First-principles data

When NaMnO2 (β, Pmmn) is measured, the density is 4.2 g/cm³. Within r2SCAN+U, NaMnO2 [Pnma] is found to have a density of 4.13 g/cm³ and an energy above competing phases of 49 meV/atom.